Within DFT (PBEsol), Al1 Ga2 N1 P2 (space group Cm, #8) is found to have a N-site bond length averaged over the 4 nearest neighbours of 2.005 Å.